Calculated properties

monoclinic BLa<sub>2</sub>Pd<sub>6</sub>Sn (C2/m), neutral point defect Kr<sub>i</sub>, 30-atom cell; r2SCAN+D3(BJ)+SOC; density of electronic states g(E) within roughly 0.4 eV on either side of the Fermi level 0.430 states/eV per atom
rock-salt ScS (Fm-3m), La substituting for Sc, 1 in 16; HSE; density of electronic states g(E) within roughly 0.4 eV on either side of the Fermi level 0.450 states/eV per atom
hexagonal MoSnTe<sub>4</sub> (P-6m2), neutral point defect Sn<sub>Te</sub> (next to 3 Sn), 24-atom cell; HSE12s (remark: doubtful); density of electronic states g(E) within roughly 0.4 eV on either side of the Fermi level 0.258 states/eV per atom
orthorhombic ordered BaPt<sub>2</sub>As<sub>0.5</sub>P<sub>0.5</sub> (F222); GGA-PBEsol; density of electronic states g(E) within roughly 0.4 eV on either side of the Fermi level 0.399 states/eV per atom; enthalpy of mixing ΔH<sub>mix</sub> from the I41/amd end members BaPt<sub>2</sub>P and BaPt<sub>2</sub>As -8.651 meV per atom
orthorhombic NSeTi<sub>3</sub> (Cmcm); GGA-PBEsol; density of electronic states g(E) within roughly 0.4 eV on either side of the Fermi level 0.632 states/eV per atom
Fe6Pt2PdNi (P4mm); GGA-PBEsol; density of electronic states g(E) within roughly 0.4 eV on either side of the Fermi level 0.933 states/eV per atom; spin polarisation of the electronic states near the Fermi level -35.56 %; G<sub>VRH</sub> 90.01 GPa; Young's modulus (Voigt–Reuss–Hill average) 236.6 GPa; elastic stiffness c11 383.8 GPa; elastic stiffness c12 95.24 GPa
tetragonal H<sub>4</sub>Na<sub>2</sub>Ni (I4/mmm), neutral point defect Li<sub>i</sub>, 35-atom cell; GGA-PBEsol; density of electronic states g(E) within roughly 0.4 eV on either side of the Fermi level 0.165 states/eV per atom
Cr3WSb8 (P422), -1.2% biaxial strain in the (110) plane; optPBE-vdW; density of electronic states g(E) within roughly 0.4 eV on either side of the Fermi level 0.651 states/eV per atom; spin polarisation of the electronic states near the Fermi level 30.25 %; highest spin moment of any atom 2.942 Bohr magnetons; E<sub>strain</sub> 3.494 meV per atom; mean in-plane stress (negative in compression) -2.166 GPa
tetragonal AuMg<sub>5</sub>Zn<sub>2</sub> (I4/mcm), point defect Hg<sub>Au</sub>, 25% Hg; r2SCAN+SOC; density of electronic states g(E) within roughly 0.4 eV on either side of the Fermi level 0.307 states/eV per atom
trigonal ordered Al<sub>4.5</sub>In<sub>1.5</sub>N (P-3m1); HSEsol; density of electronic states g(E) within roughly 0.4 eV on either side of the Fermi level 0.294 states/eV per atom
tetragonal Al<sub>2</sub>Co<sub>3</sub>Ga (P4/mmm), point defect Pb<sub>Ga</sub>, 1 in 4; r2SCAN+rVV10; density of electronic states g(E) within roughly 0.4 eV on either side of the Fermi level 0.426 states/eV per atom; spin polarisation of the electronic states near the Fermi level 18.35 %; total spin moment per cell 4.16 Bohr magnetons; highest spin moment of any atom 0.691 Bohr magnetons
orthorhombic MoS<sub>6</sub>Se<sub>2</sub>Ta<sub>3</sub> (Imm2); r²SCAN; density of electronic states g(E) within roughly 0.4 eV on either side of the Fermi level 0.497 states/eV per atom
rock salt tantalum monoxide; TPSS; density of electronic states g(E) within roughly 0.4 eV on either side of the Fermi level 0.645 states/eV per atom
monoclinic ordered HfSnS<sub>3.5</sub>Te<sub>0.5</sub> (Cm); DFT-LDA; density of electronic states g(E) within roughly 0.4 eV on either side of the Fermi level 0.152 states/eV per atom
trigonal Cu<sub>5</sub>MgS<sub>5</sub>Se (P3m1), +1.5% biaxial strain in the (0001) plane, other dimensions held; r²SCAN; density of electronic states g(E) within roughly 0.4 eV on either side of the Fermi level 0.697 states/eV per atom; E<sub>strain</sub> 4.361 meV per atom; mean in-plane stress (negative in compression) 2.623 GPa
orthorhombic Mg<sub>4</sub>NiZn (Fmmm), point defect Ga<sub>Zn</sub>, 1 in 4; GGA-PBEsol; density of electronic states g(E) within roughly 0.4 eV on either side of the Fermi level 0.406 states/eV per atom
monoclinic C<sub>8</sub>Hf<sub>3</sub>NbTa<sub>4</sub> (Cm); r²SCAN; density of electronic states g(E) within roughly 0.4 eV on either side of the Fermi level 0.270 states/eV per atom
CoNi2Al8 (P-1), on the lattice of CoNi2Sn8; GGA-PBEsol; density of electronic states g(E) within roughly 0.4 eV on either side of the Fermi level 0.596 states/eV per atom; G<sub>VRH</sub> 13.24 GPa; Young's modulus (Voigt–Reuss–Hill average) 31.70 GPa; Poisson's ratio ν<sub>H</sub> in the Hill approximation 0.197; polycrystalline longitudinal elastic wave velocity v<sub>l</sub> 3.555 km/s; polycrystalline transverse sound velocity 2.184 km/s
orthorhombic NbPdSi (Pnma), point defect Co<sub>Pd</sub>, 1 in 8; r²SCAN; density of electronic states g(E) within roughly 0.4 eV on either side of the Fermi level 0.538 states/eV per atom
tetragonal HfIn<sub>2</sub> (P4/mmm); r²SCAN; density of electronic states g(E) within roughly 0.4 eV on either side of the Fermi level 0.655 states/eV per atom
trigonal CrNV (P31m), 1 + 1 superlattice; GGA-PBEsol; density of electronic states g(E) within roughly 0.4 eV on either side of the Fermi level 0.890 states/eV per atom; G<sub>VRH</sub> 150.8 GPa; Young's modulus (Voigt–Reuss–Hill average) 387.4 GPa; highest Γ-point phonon frequency of the simulation cell 690.8 cm⁻¹; Poisson's ratio ν<sub>H</sub> in the Hill approximation 0.285; polycrystalline longitudinal elastic wave velocity v<sub>l</sub> 8.685 km/s
GaBNSb (P3m1), at 3 GPa; rev-vdW-DF2; density of electronic states g(E) within roughly 0.4 eV on either side of the Fermi level 0.150 states/eV per atom
Ta4CuTe4Se4 (I-4m2); GGA-PBEsol; density of electronic states g(E) within roughly 0.4 eV on either side of the Fermi level 0.626 states/eV per atom
orthorhombic AlCo<sub>8</sub>NbTi<sub>2</sub> (Fmmm), +2% biaxial strain in the (001) plane, other dimensions held; GGA-PBEsol; density of electronic states g(E) within roughly 0.4 eV on either side of the Fermi level 1.125 states/eV per atom; E<sub>strain</sub> 14.08 meV per atom; mean in-plane stress (negative in compression) 9.207 GPa